Simulation summary

r2SCAN predicts that Cu1 Pd2 Zn6 (P$\bar{6}$2m) has a volume of the conventional unit cell of 124.5 Å³ and a number of atoms in the cell of 9.

r²SCAN+U predicts that F6 Mn1 W1 (R$\bar{3}$) has a volume of the unit cell (hexagonal axes, 24 atoms) of 343.0 Å³.

r²SCAN+U predicts that Cl6 Fe1 Na1 Tc1 (C2) has a cell volume of 421.6 Å³ and a number of formula units Z of 2.

PBEsol gives Br1 Nd1 S1 (P2$_1$/c) a volume of the unit cell of 322.8 Å³ and a number of formula units Z of 4.

PET-OMAD-S (machine-learned potential) gives Li$_2$PbO$_3$ (lithium metaplumbate) (C2/c) a volume of the unit cell (Z = 4) of 304.1 Å³ and a volume per atom of 12.67 Å³.

r²SCAN+rVV10 predicts that Al1 O3 Sb1 (R$\bar{3}$) has a unit-cell volume (hexagonal axes, 30 atoms) of 416.7 Å³ and a volume per atom of 13.89 Å³.

LDA predicts that rock-salt caesium hydride (Fm$\bar{3}$m) has a unit cell volume (Z = 4) of 226.3 Å³.

r²SCAN+rVV10 gives B6 Nb2 Sc1 (P6/mmm) a volume of the conventional unit cell of 84.51 Å³ and a number of atoms in the cell of 9.

r²SCANh predicts that BaHgS2 (Pmc21) has a unit cell volume of 453.9 Å³ and a number of atoms in the cell of 16.

MACE-MPA-0 (machine-learned potential) predicts that Li1 S3 Se2 Y3 (P$\bar{6}$2m) has a cell volume of 322.2 Å³ and a number of atoms in the cell of 9.

MS0 predicts that Ca2 Cu2 Ge1 Si1 (P$\bar{6}$m2) has a cell volume (6 atoms) of 123.5 Å³ and a volume per atom of 20.59 Å³.

r2SCAN gives Ca3 Ge2 S2 (R$\bar{3}$m) a unit cell volume (hexagonal axes) of 483.4 Å³ and a number of atoms in the cell of 21.